RbCsGeBr4 (space group I4mm, No. 107) was studied in r²SCAN (remark: doubtful: two programs disagree under PBEsol), where its mean electronic dielectric constant ε_∞ equals 4.583 and its mean long-wavelength refractive index equals 2.141. Zn2PN3 (space group Cmc2_1, No. 36) was studied in r²SCAN, where its mean electronic dielectric constant ε_∞ equals 5.020 and its mean long-wavelength refractive index equals 2.241. ZnBa2O3 (space group Immm, No. 71) was studied in LDA, where its mean electronic dielectric constant ε_∞ equals 5.015 and its mean long-wavelength refractive index equals 2.239. Within r²SCAN, PdNaCsH2 (space group I4mm, No. 107) (-0.75% isotropic strain within the (001) plane) (remark: doubtful) is found to have a mean electronic dielectric constant ε_∞ of 6.688 and a mean long-wavelength refractive index of 2.586.